Q: What does r2SCAN give for Cr2As (No. 189)?
A: The shear modulus G is 52.5 GPa, the Young modulus is 132 GPa, the ν is 0.26, the D_calc is 6.50 g/cm³, the B is 89.7 GPa and the Ranganathan–Ostoja-Starzewski anisotropy index is 0.26.
Experiment gives Cr2As (tetragonal, P4/nmm) a density of 7.04 g/cm³ (298 K).

Task: estimate the r2SCAN result for double perovskite Sr2LuBiO6.
Answer: shear modulus G 73.1 GPa, Young modulus 186 GPa, ν 0.27, D_calc 7.50 g/cm³, B 135 GPa and Ranganathan–Ostoja-Starzewski anisotropy index 0.08